Formula & Symmetry & Functional & Result \\
\hline
NiRhF6 & R-3 & r²SCAN+U & mean Ni Bader volume 8.6 Å³; mean Rh Bader volume 10.4 Å³; mean F Bader volume 12.7 Å³ \\
YPtZn & P-62m, #189 & r²SCAN & mean Y Bader volume 14.9 Å³; mean Pt Bader volume 27.4 Å³; mean Zn Bader volume 16.2 Å³ \\
Mg2PtZn & Cmcm & r²SCAN & mean Mg Bader volume 6.3 Å³; mean Pt Bader volume 36.3 Å³; mean Zn Bader volume 18.9 Å³ \\
TlCuCoCl5 & P1, #1 & r²SCAN+U+rVV10 & mean Tl Bader volume 30.2 Å³; mean Cu Bader volume 11.2 Å³; mean Co Bader volume 12.7 Å³; mean Cl Bader volume 28.3 Å³ \\
NaTlFe2Cl8 & C2/m & r²SCAN+U+rVV10 & mean Na Bader volume 9.2 Å³; mean Tl Bader volume 33.2 Å³; mean Fe Bader volume 11.2 Å³; mean Cl Bader volume 33.0 Å³ \\
La2Rh3GaGe4 & P-4m2, #115 & r²SCAN & mean La Bader volume 21.2 Å³; mean Rh Bader volume 20.4 Å³; mean Ga Bader volume 16.6 Å³; mean Ge Bader volume 17.5 Å³ \\
Ti4RhIn3 & P4/mmm, #123 & r²SCAN & mean Ti Bader volume 12.8 Å³; mean Rh Bader volume 20.9 Å³; mean In Bader volume 24.0 Å³ \\
K2AuAs & Cmcm, #63 & r²SCAN+rVV10 & mean K Bader volume 22.3 Å³; mean Au Bader volume 32.5 Å³; mean As Bader volume 37.3 Å³ \\
NbReSi & Ima2, #46 & r²SCAN & mean Nb Bader volume 13.1 Å³; mean Re Bader volume 18.1 Å³; mean Si Bader volume 13.7 Å³ \\
NaCuF4 & P2_1/c, #14 & r²SCAN & mean Na Bader volume 8.3 Å³; mean Cu Bader volume 8.3 Å³; mean F Bader volume 14.2 Å³ \\
Na2SiO2(OH)2·4H2O & P-1 & r²SCAN+rVV10 & mean Na Bader volume 8.9 Å³; mean H Bader volume 1.6 Å³; mean Si Bader volume 2.9 Å³; mean O Bader volume 19.0 Å³ \\
AgCoPtO4 & Imma, #74 & r²SCAN+U & mean Ag Bader volume 18.0 Å³; mean Co Bader volume 7.5 Å³; mean Pt Bader volume 13.5 Å³; mean O Bader volume 10.2 Å³ \\
CsK2GaBi2 & Ibam, #72 & r²SCAN+rVV10 & mean Cs Bader volume 46.3 Å³; mean K Bader volume 26.5 Å³; mean Ga Bader volume 22.3 Å³; mean Bi Bader volume 64.0 Å³ \\
CaPbSn2Cl8 & P-1, #2 & r²SCAN+rVV10 & mean Ca Bader volume 13.6 Å³; mean Pb Bader volume 25.0 Å³; mean Sn Bader volume 24.1 Å³; mean Cl Bader volume 32.8 Å³ \\
Cd5GeBr12 & C2/m, #12 & r²SCAN+rVV10 & mean Cd Bader volume 16.9 Å³; mean Ge Bader volume 17.5 Å³; mean Br Bader volume 34.6 Å³ \\
LiCuP3O9 & P2_12_12_1, #19 & r²SCAN+U & mean Li Bader volume 3.1 Å³; mean Cu Bader volume 9.1 Å³; mean P Bader volume 2.8 Å³; mean O Bader volume 14.8 Å³ \\